Computed values

Within DFT-r2SCAN, Sc2ReSi2 (space group P4/mbm, tetragonal) is found to have a ρ × λ (worst axis) of 20.1 ×10⁻¹⁶ Ω m².
ScNi2Ge2Si (space group I4/mmm, tetragonal) was studied in DFT-r2SCAN, where its ρ × λ (worst axis) equals 19.1 ×10⁻¹⁶ Ω m².
LaMgIn2 (space group Cmcm, orthorhombic) was studied in DFT-r2SCAN, where its ρ × λ (worst axis) equals 27.8 ×10⁻¹⁶ Ω m².
Ca2Au7Al3 (space group P2/m, monoclinic) was studied in DFT-r2SCAN, where its ρ × λ (worst axis) equals 17.2 ×10⁻¹⁶ Ω m².